Simulation summary

Calculations on BaPd₂Zn₅ [Immm] with PET-OMat-S (machine-learned potential) yield a volume of the conventional unit cell of 327.1 Å³ and a number of atoms in the cell of 16.
Calculations on AgBa₂LiP₂ [C2/m] with GGA-PBEsol yield a volume of the conventional unit cell (24 atoms) of 595.5 Å³.
With r²SCAN, we obtain for W2Cr3Ge [R-3m] a volume of the conventional unit cell (hexagonal axes, Z = 3) of 238.1 Å³.
Calculations on GeMgNa₂Te₄ [C2] with r²SCAN+rVV10 yield a volume of the conventional unit cell of 502.4 Å³, a number of formula units Z of 2 and a volume per atom of 31.40 Å³.